Simulation summary

| Formula | Space group | Case | Method | Remark | Result |
|---|---|---|---|---|---|
| cubic Fe4ReY | F-43m, cubic | - | r2SCAN meta-GGA | - | formation energy 0.20 eV/atom |
| monoclinic Cu2HgSSiTe3 | Cm, monoclinic | free carriers (electrons) | r²SCAN + SOC | The undoped crystal's own electrons and holes change the coefficient by 10 μV/K or more up to 10¹⁹ per cm³ at 600 K and up to 10¹⁹ at 900 K, and the second set's often at heavier doping and lower temperature too. Those values hang on the gap, and on giving electrons and holes the same relaxation time. r2SCAN usually makes a gap too narrow. HSE06 gives these bands a gap of 0.70 eV | highest power factor over relaxation time (with a coefficient of at least 100 microvolt per K, 300 K) 1.9 ×10¹⁰ W/(m K² s); highest power factor over relaxation time (with a coefficient of at least 100 microvolt per K, 600 K) 8.0 ×10¹⁰ W/(m K² s); highest power factor over relaxation time (with a coefficient of at least 100 microvolt per K, 900 K) 23 ×10¹⁰ W/(m K² s) |